Computed values

- CrNa4O4 (space group P-1): r2SCAN+U energy above hull (E_hull) 0.0 meV/atom, crystal density 2.85 g/cm3
- TlNa6F12 (space group R-3): r2SCAN meta-GGA energy above hull (E_hull) 35 meV/atom, E_coh per atom 3.29 eV atom⁻¹, crystal density 3.50 g/cm3, formation energy per atom including spin-orbit coupling -2.275 eV atom⁻¹
- Gd4Ba3O9 (space group R3): r2SCAN meta-GGA energy above hull (E_hull) 33 meV/atom, E_coh per atom 6.34 eV atom⁻¹, crystal density 6.94 g/cm3
- Ba3Te2Se (space group P-3m1): r2SCAN+rVV10 energy above hull (E_hull) 11 meV/atom, E_coh per atom 4.59 eV atom⁻¹, crystal density 5.08 g/cm3, formation energy per atom including spin-orbit coupling -2.192 eV atom⁻¹
- SrCaMnSe3 (space group Pnma): r2SCAN+rVV10 energy above hull (E_hull) 69 meV/atom, E_coh per atom 4.44 eV atom⁻¹, crystal density 4.54 g/cm3
- C2H12F5N6Sb (space group C2/m): r2SCAN+rVV10 energy above hull (E_hull) 7 meV/atom, E_coh per atom 3.98 eV atom⁻¹, crystal density 2.14 g/cm3, formation energy per atom including spin-orbit coupling -0.927 eV atom⁻¹
- MoBr3 (molybdenum tribromide) (space group P6_3/mcm): r2SCAN+U+rVV10 energy above hull (E_hull) 31 meV/atom, crystal density 4.66 g/cm3 [experimental value: density 4.89 g/cm³ (hexagonal, 298 K)]
- CaFeVP4O14 (space group P1): r2SCAN+U energy above hull (E_hull) 34 meV/atom, crystal density 3.01 g/cm3
- CdHPO3 (cadmium phosphite) (space group R-3): r2SCAN meta-GGA energy above hull (E_hull) 0.0 meV/atom, E_coh per atom 4.23 eV atom⁻¹, crystal density 4.29 g/cm3
- Fe7P12TeO48 (space group P1): r2SCAN+U energy above hull (E_hull) 141 meV/atom, crystal density 3.24 g/cm3, formation energy per atom including spin-orbit coupling -1.892 eV atom⁻¹
- U3O8 (uranium(V,VI) oxide) (space group Ama2): r2SCAN+U energy above hull (E_hull) 0.0 meV/atom, crystal density 8.32 g/cm3 [experimental value: U3O8 (Amm2): density 8.38 g/cm³]
- ScCuSe2 (space group P3m1): r2SCAN meta-GGA energy above hull (E_hull) 12 meV/atom, E_coh per atom 4.53 eV atom⁻¹, crystal density 5.29 g/cm3 [experimental value: ScCuSe2 (trigonal, P-3): density 5.39 g/cm³ (X-ray)]
- CdCu2SiSe2S2 (space group C2): r2SCAN meta-GGA energy above hull (E_hull) 12 meV/atom, E_coh per atom 3.61 eV atom⁻¹, crystal density 4.92 g/cm3
- Mn2SrO4 (space group Pbcm): r2SCAN+U energy above hull (E_hull) 6 meV/atom, crystal density 5.19 g/cm3
- C11H11CdN3O8 (space group P-1): r2SCAN+rVV10 energy above hull (E_hull) 261 meV/atom, E_coh per atom 4.87 eV atom⁻¹, crystal density 2.15 g/cm3
- LaI2F (space group P6_3/mmc): r2SCAN+rVV10 energy above hull (E_hull) 0.0 meV/atom, E_coh per atom 4.73 eV atom⁻¹, crystal density 5.49 g/cm3, formation energy per atom including spin-orbit coupling -2.717 eV atom⁻¹